Task: estimate the r2SCAN+rVV10 result for ordered MoSe1.5S0.5 in P-6m2 (at 600 K).
Answer: 50% quantile of the κL-weighted phonon frequency distribution 80 cm⁻¹ and 90% quantile of the κL-weighted phonon frequency distribution 139 cm⁻¹

Q: What does r2SCAN meta-GGA give for B27 iron monoboride (at 300 K)?
A: The 50% quantile of the κL-weighted phonon frequency distribution is 146 cm⁻¹ and the 90% quantile of the κL-weighted phonon frequency distribution is 207 cm⁻¹.

Task: estimate the r2SCAN+U result for 9R-cesium nickel fluoride (at 300 K).
Answer: 50% quantile of the κL-weighted phonon frequency distribution 40 cm⁻¹ and 90% quantile of the κL-weighted phonon frequency distribution 155 cm⁻¹

Q: What does r2SCAN meta-GGA give for Pd(SeO3)2 in P21/c (at 300 K)?
A: The 50% quantile of the κL-weighted phonon frequency distribution is 50 cm⁻¹ and the 90% quantile of the κL-weighted phonon frequency distribution is 132 cm⁻¹.

Q: What does r2SCAN+U give for Mn1 Ni2 O8 Pt1 in P2/m (at 600 K)?
A: The 50% quantile of the κL-weighted phonon frequency distribution is 94 cm⁻¹ and the 90% quantile of the κL-weighted phonon frequency distribution is 251 cm⁻¹.

Q: What does r2SCAN+U give for Bi2 Co1 O8 Ru1 in Cmmm (at 300 K)?
A: The 50% quantile of the κL-weighted phonon frequency distribution is 68 cm⁻¹ and the 90% quantile of the κL-weighted phonon frequency distribution is 166 cm⁻¹.

Q: What does r2SCAN+rVV10 give for Nb2 Te3 in C2/m (at 600 K)?
A: The 50% quantile of the κL-weighted phonon frequency distribution is 39 cm⁻¹ and the 90% quantile of the κL-weighted phonon frequency distribution is 100 cm⁻¹.

Task: estimate the r2SCAN meta-GGA result for ordered Mg0.5Cd0.5O in R-3m (at 600 K).
Answer: 50% quantile of the κL-weighted phonon frequency distribution 97 cm⁻¹ and 90% quantile of the κL-weighted phonon frequency distribution 320 cm⁻¹